{"formula": "VSi2 contact on Si (001), with Ti segregation", "xc": "r2SCAN with HSE06 band edges", "remark": "this method failed its lab check", "electron Schottky barrier [eV]": 0.64, "hole Schottky barrier [eV]": 0.48}
{"formula": "Rh (111) contact to monolayer HfSe2", "xc": "r2SCAN+rVV10 with HSE06 band edges", "remark": "this method failed a lab check: a barrier's change between two contacts, against spectra", "electron Schottky barrier [eV]": 0.34, "hole Schottky barrier [eV]": 0.796}
{"formula": "TaGe2 (10-10) on top of CaO (100)", "xc": "r2SCAN+rVV10 with HSE06 band edges", "remark": "this method failed a lab check: a barrier's change between two metals on one substrate", "electron Schottky barrier [eV]": 1.66, "hole Schottky barrier [eV]": 3.65}
{"formula": "IrGe4 (0001) on top of V2O5 (001)", "xc": "r2SCAN+rVV10 with HSE06 band edges", "remark": "this method failed a lab check: a barrier's change between two metals on one substrate", "electron Schottky barrier [eV]": 0.32, "hole Schottky barrier [eV]": 2.52}
{"formula": "ScPt contact on AlN (0001)", "xc": "r2SCAN with HSE06 band edges", "remark": "this method failed its lab check", "electron Schottky barrier [eV]": 2.55, "hole Schottky barrier [eV]": 3.06}
{"formula": "LaPd3 contact on diamond (110)", "xc": "r2SCAN with HSE06 band edges", "remark": "this method failed its lab check", "electron Schottky barrier [eV]": 3.98, "hole Schottky barrier [eV]": 1.32}
{"formula": "Pm-3m LaB6(111) on R-3m YOF(0001)", "xc": "r2SCAN+rVV10 with HSE06 band edges", "remark": "this method failed a lab check: a barrier's change between two metals on one substrate", "electron Schottky barrier [eV]": 2.31, "hole Schottky barrier [eV]": 4.35}
{"formula": "CoAl (110) deposited on polar orthorhombic hafnia-type HfO2 (110)", "xc": "r2SCAN+rVV10 with HSE06 band edges", "electron Schottky barrier [eV]": 2.54}